First-principles data

We ran r2SCAN meta-GGA on the (10$\bar{1}$1) facet of SrAg$_{5}$ (P6/mmm, hexagonal) (terminated by a half layer of Ag, with SrAg$_{2}$ beneath) and found that its work function is 3.4 eV. We ran r2SCAN meta-GGA on Cu$_{2}$NiTi$_{3}$S$_{8}$ (R$\bar{3}$m, rhombohedral) and found that its states at the Fermi level per eV per atom of its element (Cu 3d) is 0.082, its states at the Fermi level per eV per atom of its element (Ni 3d) is 0.050, its states at the Fermi level per eV per atom of its element (Ti 3d) is 0.096 and its states at the Fermi level per eV per atom of its element (S 3p) is 0.062. When the (001) facet of In$_{2}$AlSb$_{3}$ (I$\bar{4}$m2, tetragonal) (terminated by a half layer of In, with Sb and In beneath, from the bulk band edges) is calculated with r2SCAN+rVV10, the surface ionization energy is 4.5 eV. We ran r2SCAN meta-GGA on AuNiP (P4/nmm, tetragonal) and found that its volume is 14 Å³ per atom. When Hf$_{6}$AgAs$_{2}$ (P$\bar{6}$2m, hexagonal) is calculated with r2SCAN meta-GGA, the field gradient Vzz (Ag) is 5.41 ×10²¹ V/m², the field gradient's asymmetry (Ag) is 0.00, the field gradient Vzz (As) is 0.23 ×10²¹ V/m², the field gradient's asymmetry (As) is 0.00, the quadrupole coupling size (As) is 1.74 MHz and the highest NQR line (As) is 0.869 MHz. We ran r2SCAN+rVV10 on IF$_{3}$ (Pnma, orthorhombic) and found that its energy of formation is -1.5 eV per atom. We ran r2SCAN meta-GGA on InGa$_{4}$AlSb$_{6}$ (P3m1, trigonal) (uniaxially strained by -4.5% along [11$\bar{2}$0]) and found that its lowest optical phonon at the zone centre (negative if imaginary) is 26.95 cm⁻¹. When La-site Ru in melt-quenched amorphous La$_{2}$O$_{3}$ is calculated with HSE06 hybrid DFT (remark: this method missed its lab check; a learned potential made the glass), the standard deviation over sites of the vertical level above valence band (charge +3 to +2) is 0.42 eV, the standard deviation over sites of the vertical level above valence band (charge +2 to +1) is 0.18 eV, the standard deviation over sites of the vertical level above valence band (charge +1 to +2) is 0.12 eV, the standard deviation over sites of the vertical level above valence band (charge +1 to 0) is 0.13 eV, the standard deviation over sites of the vertical level above valence band (charge 0 to +1) is 0.14 eV and the standard deviation over sites of the vertical level above valence band (charge 0 to -1) is 0.16 eV. When Cs$_{2}$ZnSiTe$_{4}$ (I$\bar{4}$2m, tetragonal) is calculated with GGA-PBEsol, the elastic constant C13 is 7.14 GPa, the elastic constant C33 is 60.13 GPa, the elastic constant C44 is 7.88 GPa, the Poisson's ratio (Hill average) is 0.288, the longitudinal speed of sound in a polycrystal is 2.461 km/s and the transverse speed of sound in a polycrystal is 1.342 km/s. We ran r2SCAN meta-GGA on PrSn$_{2}$ (Cmmm, orthorhombic) and found that its phonon energy below which half of the resistivity at 77 K lies is 8.8 meV. We ran r2SCAN+U shifted to the HSE06 gap on Ac$_{2}$U$_{2}$O$_{7}$ (Fd$\bar{3}$m, cubic) and found that its direct absorption at 589 nm is 0.97 per μm and its efficiency of an ideal solar cell 0.5 μm thick by direct absorption is 17.9 %. We ran r2SCAN, from the optical spectrum on WO$_{2}$F (P3$_{1}$21, trigonal) and found that its plasma energy of the free electrons is 4.20 eV.